Computed values

r2SCAN meta-GGA run on Nb4AuC3 (#194) finished: energy above hull = 35 meV/atom, cohesive energy = 7.07 eV/atom, states at Fermi level = 0.48 per eV per atom, unenhanced Sommerfeld coefficient = 9.04 mJ/(mol K²), density = 9.56 g/cm³, formation energy with spin-orbit coupling = -0.575 eV/atom
r2SCAN meta-GGA run on PdAu2O4 (P4/ncc) finished: energy above hull = 0.0 meV/atom, cohesive energy = 3.49 eV/atom, states at Fermi level = 0.10 per eV per atom, unenhanced Sommerfeld coefficient = 1.61 mJ/(mol K²), density = 10.43 g/cm³, formation energy with spin-orbit coupling = -0.326 eV/atom
r2SCAN meta-GGA run on V3AsN (#63) finished: energy above hull = 61 meV/atom, cohesive energy = 5.19 eV/atom, states at Fermi level = 0.60 per eV per atom, unenhanced Sommerfeld coefficient = 7.05 mJ/(mol K²), density = 6.62 g/cm³
r2SCAN meta-GGA run on Y3Pd4Al2 (#12) finished: energy above hull = 42 meV/atom, cohesive energy = 4.89 eV/atom, states at Fermi level = 0.54 per eV per atom, unenhanced Sommerfeld coefficient = 11.34 mJ/(mol K²), density = 6.77 g/cm³
r2SCAN meta-GGA run on Rb3AgPb2F9 (P-3m1) finished: energy above hull = 55 meV/atom, cohesive energy = 3.68 eV/atom, states at Fermi level = 0.16 per eV per atom, unenhanced Sommerfeld coefficient = 5.7 mJ/(mol K²), density = 5.27 g/cm³, formation energy with spin-orbit coupling = -2.394 eV/atom
r2SCAN meta-GGA run on MoRh6Ir2 (#12) finished: energy above hull = 31 meV/atom, cohesive energy = 5.96 eV/atom, states at Fermi level = 0.91 per eV per atom, unenhanced Sommerfeld coefficient = 19.26 mJ/(mol K²), density = 14.48 g/cm³, formation energy with spin-orbit coupling = -0.128 eV/atom
r2SCAN meta-GGA run on AgIn2 (#225) finished: energy above hull = 0.0 meV/atom, cohesive energy = 2.62 eV/atom, states at Fermi level = 0.34 per eV per atom, unenhanced Sommerfeld coefficient = 2.43 mJ/(mol K²), density = 7.74 g/cm³
r2SCAN meta-GGA run on Fe2NiIr3 (Cmmm) finished: energy above hull = 43 meV/atom, cohesive energy = 6.00 eV/atom, states at Fermi level = 0.56 per eV per atom, unenhanced Sommerfeld coefficient = 7.86 mJ/(mol K²), density = 15.86 g/cm³, formation energy with spin-orbit coupling = -0.104 eV/atom